Calculated properties

When double perovskite Cs2NaInCl6 is calculated with DFT (PBEsol), the unit cell volume is 1152 Å³ and the number of formula units Z is 4.
When Sn3Ge5Se7Te (Pm) is calculated with rev-vdW-DF2, the cell volume V is 409.5 Å³, the number of atoms in the cell is 16 and the volume per atom is 25.60 Å³.
We ran DFT (PBEsol) on CoRu2Si6 (P-3m1) and found that its conventional cell volume (9 atoms) is 125.9 Å³.
When CuAu3S2 (R-3m) is calculated with DFT (r2SCAN), the volume of the unit cell (hexagonal axes, Z = 3) is 419.2 Å³ and the volume per atom is 23.29 Å³.
We ran hybrid DFT (HSE06) on CsScCdBr6 (P312) and found that its conventional cell volume is 357.0 Å³, its number of formula units Z is 1 and its volume per atom is 39.67 Å³.
We ran DFT (PBE) on BaHfS3 (P4mm) and found that its unit cell volume is 125.3 Å³, its number of atoms in the cell is 5 and its volume per atom is 25.05 Å³.
When LaYAl2O6 (Imm2) is calculated with SevenNet-0 (machine-learned potential), the cell volume V is 216.3 Å³ and the number of atoms in the cell is 20.
We ran DFT (r2SCAN) on BaCdOS (Cmcm) and found that its cell volume V (16 atoms) is 348.5 Å³.
We ran DFT (PBEsol) on BaAuGa (P2_13) and found that its unit-cell volume is 328.8 Å³ and its number of atoms in the cell is 12.
When AlTe (R-3m) is calculated with r2SCAN+rVV10, the conventional cell volume (hexagonal axes, Z = 6) is 377.4 Å³ and the volume per atom is 31.45 Å³.
When Pt4CoCu5 (C2/m) is calculated with EAM (force field), the volume of the unit cell is 248.1 Å³, the number of formula units Z is 2 and the volume per atom is 12.40 Å³.
When hexagonal-diamond Ge is calculated with SCAN, the unit cell volume is 90.37 Å³ and the number of atoms in the cell is 4.